DFT results

We ran r2SCAN meta-GGA on Y₂(CN₂)NI (Cmmm) and found that its valence-band separation Ev1 − Ev2 is 0.48 eV.
We ran r2SCAN+rVV10 on K₃Ag₂CeCl₉ (P3̄m1) and found that its valence-band separation Ev1 − Ev2 is 0.00 eV.